r2SCAN run on Li3EuMoN4 (I222) finished: mass density = 5.01 g/cm^3, cohesive energy = 4.28 eV/atom, total DOS at the Fermi energy = 0.25 per eV per atom
PBEsol run on CuAu-ordered Ga0.5Al0.5N, (001) plane strained biaxially by -1% finished: a-axis length = 3.112 Å, lattice parameter c = 4.474 Å, mass density = 4.780 g/cm^3, mean NN distance = 1.903 Å, smallest first-neighbour distance of gallium = 1.943 Å, distance from Ga to its farthest first-shell neighbor = 1.943 Å
r2SCAN run on MoO2F2 (R3m, rhombohedral) finished: mass density = 3.37 g/cm^3, cohesive energy = 5.01 eV/atom; vs experiment: MoO2F2 (phase not stated): density = 3.5 g/cm³
r²SCAN fit to orders run on Fe2BaO2S2 (Pmna, orthorhombic), transition: Néel finished: Weiss temperature θ from a fit to spin-configuration energies = -2347 K, magnon bandwidth W from a fit to the energies of magnetic configurations = 303 meV, spin-wave velocity v_sw from exchange constants fitted to different magnetic orders = 96.3 km/s